r²SCAN+rVV10 predicts that monoclinic Sc5Te8 [C2/m] has a unit-cell volume (Z = 2) of 783.1 Å³.
LAK gives cubic NiIrNbMg [F-43m] a cell volume (Z = 4) of 243.5 Å³ and a volume per atom of 15.22 Å³.
MACE-MPA-0 (machine-learned potential) gives cubic antiperovskite Ca3NBi a volume of the conventional unit cell (5 atoms) of 119.2 Å³.
PBEsol predicts that tetragonal AgPt6Ir [P4/mmm] has a unit cell volume of 120.4 Å³ and a number of formula units Z of 1.
r²SCAN+rVV10 predicts that gallium nitride has a cell volume V (Z = 2) of 45.40 Å³ and a volume per atom of 11.35 Å³.
HSE06 predicts that tetragonal HgTa5 [P4/mmm] has a unit cell volume (6 atoms) of 111.7 Å³.
r2SCAN gives Sc2Mg2Hf [P63/mmc] a unit cell volume (10 atoms) of 237.2 Å³.
r²SCAN+D3(BJ)-ATM predicts that monoclinic HgBa2O2Cl2 [C2/m] has a cell volume (14 atoms) of 343.7 Å³.
rVV10 gives rhombohedral titanium dioxide [R3m] a unit-cell volume (hexagonal axes, 9 atoms) of 104.3 Å³.
PBE predicts that tetragonal lanthanum copper oxysulfide [P4/nmm] has a unit-cell volume (8 atoms) of 136.7 Å³ and a volume per atom of 17.09 Å³.
PET-OMat-S (machine-learned potential) predicts that Ba2PtCu [R3m] has a conventional cell volume (hexagonal axes) of 450.7 Å³ and a number of atoms in the cell of 12.
PBEsol gives trigonal MoHfCO [P3m1] a conventional cell volume of 44.69 Å³ and a number of formula units Z of 1.
r2SCAN predicts that orthorhombic Sn4CuPtLa2 [Amm2] has a cell volume V (16 atoms) of 398.6 Å³ and a volume per atom of 24.91 Å³.
r2SCAN predicts that tetragonal Cd16K3 [P4/nnc] has a unit cell volume of 971.7 Å³ and a number of atoms in the cell of 38.
r2SCAN predicts that hexagonal AlInV4C2 [P-6m2] has a conventional cell volume of 100.4 Å³ and a number of formula units Z of 1.
r²SCAN+rVV10 predicts that X1-LSO has a unit cell volume of 382.7 Å³, a number of atoms in the cell of 32 and a volume per atom of 11.96 Å³.
r2SCAN gives trigonal MnCo2Fe3 [P-3m1] a unit cell volume (Z = 1) of 70.35 Å³.
GFN1-xTB (tight binding) gives rhombohedral Al2Ga5NAs6 [R3m] a conventional cell volume (hexagonal axes, Z = 3) of 910.8 Å³ and a volume per atom of 21.69 Å³.
PBEsol predicts that CaZnBr2 [R-3m] (remark: doubtful: two programs disagree under PBEsol) has a volume of the unit cell (hexagonal axes) of 468.4 Å³, a number of formula units Z of 3 and a volume per atom of 39.03 Å³.
r2SCAN gives ScWC2 [R-3m] a unit cell volume (hexagonal axes, Z = 3) of 133.2 Å³.
PBE+U gives rhombohedral SrB2VO6 [R-3] a volume of the conventional unit cell (hexagonal axes, 30 atoms) of 345.9 Å³.
r2SCAN gives tetragonal NbNiSr2O6 [P4/m] a conventional cell volume (Z = 1) of 120.8 Å³.
r²SCAN+D3(BJ) predicts that monoclinic VOBr2I [C2/m] has a unit cell volume of 493.7 Å³, a number of atoms in the cell of 20 and a volume per atom of 24.69 Å³.
PBEsol predicts that orthorhombic Al4PNSb2 [Amm2] has a volume of the conventional unit cell (Z = 2) of 333.2 Å³.
MACE-MPA-0 (machine-learned potential) predicts that In5ScN6 [Pmm2] has a conventional cell volume of 191.4 Å³ and a number of formula units Z of 1.
HSE12s gives cubic tin monophosphide a volume of the unit cell (Z = 4) of 168.1 Å³ and a volume per atom of 21.02 Å³.
r2SCAN gives cubic SnTiCa2O6 [Fm-3m] a unit cell volume (40 atoms) of 487.7 Å³.
r2SCAN gives tetragonal CuRbC2 [P42/mmc] a volume of the conventional unit cell (8 atoms) of 199.7 Å³.
r2SCAN predicts that tetragonal zinc aluminum selenide [P-42m] has a unit cell volume of 167.6 Å³ and a number of formula units Z of 1.
PBEsol predicts that monoclinic Sn2Cd3Pt3 [Pm] has a unit cell volume (Z = 1) of 153.5 Å³.
r2SCAN predicts that tetragonal AlMn2WC [P4/mmm] has a unit cell volume (5 atoms) of 64.65 Å³.
PBEsol predicts that tetragonal Ga2NiRh3 [P4/mmm] has a unit-cell volume of 77.99 Å³, a number of atoms in the cell of 6 and a volume per atom of 13.00 Å³.